Calculated properties

According to r2SCAN+U, BaFe6O10 (space group Fm-3) has a cell volume V (Z = 8) of 2302 Å³. At the DFT (LDA) level, CaAuP (space group P63/mmc, No. 194) shows a cell volume of 118.8 Å³, a number of formula units Z of 2 and a volume per atom of 19.79 Å³. At the DFT-r2SCAN level, PdBiSb (space group P213) shows a unit-cell volume of 294.6 Å³ and a number of atoms in the cell of 12. At the DFT-r2SCAN level, Sr7Pb2Ta2N6 (space group C2, No. 5) shows a volume of the conventional unit cell (34 atoms) of 806.8 Å³. According to DFT-r2SCAN, FeSi-type RuSi (space group P213) has a cell volume of 104.2 Å³, a number of atoms in the cell of 8 and a volume per atom of 13.02 Å³. At the DFT-r2SCAN level, In2SiTe5 (space group Imm2, No. 44) shows a volume of the unit cell of 567.7 Å³, a number of atoms in the cell of 16 and a volume per atom of 35.48 Å³. According to DFT-PBEsol, Fe2PtMn2Ni2 (space group C2/m) has a volume of the conventional unit cell (14 atoms) of 168.5 Å³ and a volume per atom of 12.04 Å³. At the DFT-r2SCAN level, WO3 (space group P63, No. 173) shows a cell volume (Z = 6) of 358.6 Å³ and a volume per atom of 14.94 Å³.